Calculated properties

When the Fe₃O₄(100) (Fd3̄m)/Ga₂O₃(100) (C2/m) interface is calculated with r2SCAN+rVV10 (remark: this method failed a lab check: work of separation), the interface separation energy is 1.78 J/m².

We ran r2SCAN+rVV10 on Cu(001) on LaInO3(100) (orthorhombic perovskite structure) (remark: this method failed a lab check: a work of adhesion's change between two substrates) and found that its work of interfacial separation per unit area is 1.48 J/m², its work of adhesion Wad (at most 2γ_metal) is 1.48 J/m² and its equilibrium wetting angle θeq is 105 °.

We ran r2SCAN+rVV10 on the MgGeAs₂(110) (I4̄2d)/AlGaAs₂(100) (P4̄m2) [zincblende (110)] interface and found that its interface separation energy is 1.73 J/m², its minimum distance across the interface d_min is 2.41 Å and its interfacial dipole is -0.191 eV.

When the MoO₃(100) (Pnma)/CdTe(110) (F4̄3m) interface is calculated with r2SCAN+rVV10, the interface separation energy is 0.173 J/m², the minimum distance across the interface d_min is 2.99 Å and the interfacial dipole is 0.870 eV.

We ran r2SCAN+rVV10 on the RbBr(110) (Fm3̄m)/Rb₂HgO₂(001) (I4/mmm) interface and found that its interface separation energy is 0.241 J/m², its minimum distance across the interface d_min is 2.86 Å and its interfacial dipole is 1.11 eV.

We ran r2SCAN+rVV10 on Pb(111) on an anti-CdI2-structured Ta₂C(0001) substrate and found that its work of interfacial separation per unit area is 2.65 J/m², its work of adhesion Wad (at most 2γ_metal) is 0.931 J/m², its equilibrium wetting angle θeq is 0 ° and its interfacial distance is 2.49 Å.

We ran r2SCAN+rVV10 on the GeO₂(101) (P4₂/mnm)/In₄Te₃(100) (Pnnm) interface and found that its interface separation energy is 0.993 J/m², its minimum distance across the interface d_min is 2.18 Å and its interfacial dipole is 0.242 eV.

When the InGa₃N₄(010) (Cm) [wurtzite (11-20)]/InN(101̄0) (P6₃mc) interface is calculated with r2SCAN+rVV10, the interface separation energy is 1.84 J/m², the minimum distance across the interface d_min is 1.57 Å and the interfacial dipole is -0.0406 eV.